Simulation summary

WZnN2 (R3m)
functional: r2SCAN+rVV10
magnetic moment per formula unit: 0.00 μB

CaBeTiPb2 (P4/nmm)
functional: WC
magnetic moment: 0.00 μB/formula unit

CrH2 (Fm-3m)
functional: r²SCAN
remark: not the ground state
magnetic moment: 3.25 μB/formula unit

ReMoSrNaO8 (I-4)
functional: HSE
magnetic moment: 0.00 μB/formula unit

CuGeAsSe (R3m)
functional: r²SCAN
total spin moment per formula unit: 0.00 μB

Sc2O (I41/amd)
functional: r²SCAN
net moment per formula unit: 0.00 μB

CrFe2Ir9 (P-3m1)
functional: DFT-LDA
remark: another spin order may be lower
net magnetic moment: 4.27 μB/formula unit

SrCd3 (P63/mmc)
functional: r²SCAN
net moment per formula unit: 0.00 μB

NbGaCoO6 (P212121)
functional: r2SCAN+U
net moment: 0.00 μB/formula unit

Hf2CoTe2 (C2/m)
functional: r2SCAN+rVV10
net moment per formula unit: 0.00 μB

CrAl7Bi4O18 (P2)
functional: r2SCAN+U
net magnetic moment per formula unit: 3.0 μB

Li26AgBi9 (P63/mcm)
functional: r2SCAN+rVV10
magnetic moment per formula unit: 0.00 μB

awaruite (Ni3Fe)
functional: r²SCAN
net magnetic moment per formula unit: 5.28 μB

Hf2Ba3O7 (I4/mmm)
functional: PBE0
total spin moment per formula unit: 0.00 μB

Fe3Li4O8 (P4132)
functional: r2SCAN+U
total magnetic moment: 0.00 μB/formula unit

Mn2YCaO6 (Pmc21)
functional: r²SCAN
net magnetic moment per formula unit: 7.0 μB

Ti2Ge3 (Fmmm)
functional: r²SCAN
magnetic moment per formula unit: 0.00 μB

Sr3Ir2CrO9 (Cmcm)
functional: PBE+U
remark: another spin order may be lower
total magnetic moment per formula unit: 2.96 μB

Tm5AsS5 (C2/m)
functional: r²SCAN
remark: 4f moments left out
net moment: 0.00 μB/formula unit

Cu3Mn2 (C2/m)
functional: DFT-LDA
remark: another spin order may be lower
total magnetic moment: 6.13 μB/formula unit

Sc12Co2OsSnSi2 (P-6)
functional: r²SCAN
remark: the magnetic order is undecided
net moment: 0.00 μB/formula unit

GaCd2CuTe4 (I-42m)
functional: r2SCAN+rVV10
magnetic moment: 0.00 μB/formula unit

CoFe2Ge (C2/m)
functional: r²SCAN
remark: another spin order may be lower
net magnetic moment per formula unit: 7.28 μB

NiCa2N2 (I4/mmm)
functional: r²SCAN
total spin moment per formula unit: 0.00 μB